Calculated properties

r²SCAN run on CoIrPt (I4mm, tetragonal) finished: (Vxx − Vyy)/Vzz at the Co site = 0.00